Calculated properties

r2SCAN+D3(BJ) run on GeC (P6₃/mmc, no. 194) finished: volume of the unit cell = 70.88 Å³, number of formula units Z = 2, volume per atom = 17.72 Å³